According to r2SCAN, CoFeP (P-62m, hexagonal) has an average Bader charge of Fe of 0.28 e, an average Bader charge of Co of 0.35 e and an average Bader charge of P of -0.63 e.

According to r2SCAN, Co8MnSc3 (R3m, rhombohedral) has a scandium 3d density of states at the Fermi energy per eV per scandium atom of 0.44, a manganese 3d density of states at the Fermi energy per eV per manganese atom of 0.30 and a cobalt 3d density of states at the Fermi energy per eV per cobalt atom of 1.23.

According to HSE06 + spin-orbit coupling, electrons in the conduction band of SnHfCa2O6 (P21/c, monoclinic) has a Seebeck coefficient S at T = 900 K and doping concentration 1e+18 cm⁻³ of -655 μV/K, a Seebeck coefficient S at T = 900 K and doping concentration 1e+19 cm⁻³ of -458 μV/K, a Seebeck coefficient S at T = 900 K and doping concentration 1e+20 cm⁻³ of -271 μV/K and a Seebeck coefficient S at T = 900 K and doping concentration 1e+21 cm⁻³ of -120 μV/K.

At the r2SCAN level, Sn3Ag4YTe8 (R-3m, rhombohedral) shows a compression modulus of 53 GPa.

At the r2SCAN level, Ru4HfSc3 (R-3m, rhombohedral) shows a small-sphere absorption in water over the 400–700 nm range of 12 μm²/μm³ and a small-sphere absorption in water over the 700–1350 nm range of 11 μm²/μm³.

At the SevenNet-l3i5 (machine-learned potential) level, D03 Fe3Ga (Fm-3m) (+6.75% shear strain between [001] and [110]) shows a lowest q = 0 optical phonon frequency ν_opt (minus sign if imaginary) of 155.2 cm^-1.

According to r2SCAN+rVV10, ordered AlSb0.5P0.5 (I-42d, tetragonal) has a lattice thermal conductivity along the a axis at 300 K from the Boltzmann transport equation with r2SCAN of 32.77 W/m·K, a BTE-calculated b-direction phonon thermal conductivity κ_ph at 300 K in r2SCAN of 32.77 W/m·K, a lattice contribution to the c-axis thermal conductivity at 300 K from Boltzmann transport theory at the r2SCAN level of 30.23 W/m·K, a κ-weighted median phonon MFP (r2SCAN, BTE, 300 K) of 543.0 nm, an average lattice thermal conductivity κ_L at 300 K without isotope scattering (Boltzmann transport equation, r2SCAN) of 32.31 W/m·K and a four-phonon scattering rate of heat-carrying phonons normalized to their total rate at 300 K (Boltzmann equation, r2SCAN functional) of 7.0 %.

According to r2SCAN with HSE06 band edges, Si vacancy in Cu2HgSiS4 (Pmn21) (in the growth that favours it most) has an energy of formation for net charge -4 with the electron chemical potential at the VBM of 7.96 eV.

At the r2SCAN level, Ba6Zn2N (P21/c) shows a μ_N of 0.03 Bohr magnetons.

According to WC, rock-salt VN has a D(E) averaged from about 0.4 eV below to about 0.4 eV above E_F of 0.832 states/eV per atom.

At the r2SCAN+rVV10 level, C8H20Cu4N2O18P4 (P-1, triclinic) shows a convex hull distance ΔE_hull of 198 meV per atom, a cohesive energy per atom of 4.50 eV atom⁻¹ and a calculated density of 2.56 g/cc.

According to r2SCAN, Rh3CoSc4 (Pmmm, orthorhombic) has a second-order elastic constant C44 of 63.5 GPa, a second-order elastic constant C55 of 59.9 GPa and a second-order elastic constant C66 of 60.3 GPa.

At the r2SCAN-L level, Au4PdY (F-43m, cubic) shows a V/N of 20 Å³/atom.

According to HSE06, CaMg (Pm-3m, cubic) has a ΔH_f of -0.1 eV atom⁻¹.

At the r2SCAN level, CrNiIr6 (P4/mmm) shows a ΔH_f of -0.1 eV atom⁻¹.

At the r2SCAN+U level, WAc3O7 (Cmcm, orthorhombic) shows a V/N of 16 Å³/atom.

At the HSE06 level, C10H9NO (P21) shows a calculated bandgap of 4.3 eV.

At the r2SCAN+rVV10 level, BaAg2AsTe4 (I222) shows an interband contribution to ε_2 at 0.5 eV of 2.4, an interband contribution to ε_2 at 0.75 eV of 2.7, an interband contribution to ε_2 at 1 eV of 5.5, an interband contribution to ε_2 at 1.25 eV of 6.0, an interband contribution to ε_2 at 1.5 eV of 11 and an interband contribution to ε_2 at 2 eV of 11.

At the r2SCAN + spin-orbit coupling level, holes in ordered Cd0.25Zn0.75Se (P-43m, cubic) shows a maximum S²σ/τ at 300 K of 7.1 ×10¹⁰ W/(m K² s), a maximum S²σ/τ at 600 K of 27 ×10¹⁰ W/(m K² s) and a maximum S²σ/τ at 900 K of 56 ×10¹⁰ W/(m K² s).

At the r2SCAN level, In4NSb3 (R3m, rhombohedral) (at 3 GPa) shows a D(E) averaged from about 0.2 eV below to about 0.2 eV above E_F of 0.154 states/eV per atom.

At the r2SCAN+rVV10 level, Sn2Cs3Br4Cl3 (Immm, orthorhombic) shows a V_zz(Sn) of 1.75 ×10²¹ V/m² and a quadrupole asymmetry parameter for tin of 0.75.

At the PBEsol level, YScO3 (R-3, rhombohedral) shows a ΔH_f of -3.6 eV atom⁻¹.

At the r2SCAN+rVV10 level, Ba8Se3S4 (C2/m, monoclinic) shows a calculated bandgap of 0.0 eV.

According to r2SCAN, AuPt2Mn (P4/mmm, tetragonal) has a logarithmic volume derivative of the magnetic moment of 0.14 and an incompressibility K of 196 GPa.